First-principles data

| formula | symmetry | theory | result |
|---|---|---|---|
| GaFe₅Hf₂B₂ | Pbam, #55 | r²SCAN | cell volume V 236.2 Å³; number of atoms in the cell 20 |
| Bi₂CaS₄ | R3̄m, #166 | PET-MAD-S 1.6+D3(BJ) (machine-learned potential) | cell volume V (hexagonal axes) 529.9 Å³; number of formula units Z 3; volume per atom 25.23 Å³ |
| ZnSn₅Se₅Te | Pmm2, #25 | PBEsol | unit cell volume 314.4 Å³; number of atoms in the cell 12; volume per atom 26.20 Å³ |
| Bi3O4Cl | C2/c | vdW-DF3-opt2 | conventional cell volume (32 atoms) 595.2 Å³ |
| PbIrNb | F4̄3m, #216 | r²SCAN | unit cell volume 248.7 Å³; number of formula units Z 4; volume per atom 20.73 Å³ |
| SnGeCSi₉ | Cm, #8 | PET-OMAD-S (machine-learned potential) | unit cell volume (24 atoms) 463.4 Å³ |
| CuK₃C₄N₄ | R3c, #161 | r2SCAN+D3(BJ)-ATM | volume of the unit cell (hexagonal axes, Z = 6) 1341 Å³ |
| In₄AsSb₃ | Amm2, #38 | PBEsol | volume of the unit cell (16 atoms) 527.7 Å³ |